Simulation summary

r2SCAN run on CuAu5In2 in Pmm2 finished: DOS within ~0.2 eV of E_F = 0.309 states/eV per atom
r2SCAN run on MgSn(SO4)3 in R3c finished: V_zz at the Mg nucleus = 0.17 ×10²¹ V/m², η of the EFG at Mg = 0.00, Mg quadrupolar coupling magnitude = 0.820 MHz, highest pure quadrupole resonance frequency of magnesium = 0.246 MHz, V_zz at the Sn nucleus = 0.93 ×10²¹ V/m², η of the EFG at Sn = 0.00
r2SCAN run on AgCrS2 in R3m finished: n-type DOS effective mass = 2.5 m_e, 300 K effective density of conduction-band states N_C = 9.9e+19 per cm³, energy difference from the first conduction band to the next with the same spin = 0.45 eV, hole effective mass m_h* = 2.1 m_e, m*_DOS,h = 2.9 m_e, valence-band effective DOS at 300 K = 1.2e+20 per cm³
r2SCAN run on monoclinic In5Au2La4 in P2/m, #10 finished: total DOS at the Fermi energy calculated with SOC = 0.72 per eV per atom
LDA run on rhombohedral TiCdN2 in R-3m, #166 finished: lowest zone-center optical phonon frequency (negative if imaginary) = -146.9 1/cm
r2SCAN run on ZrZnSi in Pnma finished: bulk elastic modulus = 132 GPa
r2SCAN run on hexagonal GaIrV in P-62m, #189, recoil-free γ-ray resonance absorption by iridium-193 finished: average Mössbauer isomer shift (IS) referenced to iridium metal = 0.56 mm/s
r2SCAN+U run on triclinic Ni2AgTeO6 in P1, #1, evaluated at temperature T = 300 K finished: third-order force as a percentage of the second-order force for classical thermal displacements = 16, percent of heat-carrying phonon scattering due to four-phonon processes = 8, off-diagonal contribution to lattice thermal conductivity in percent = 4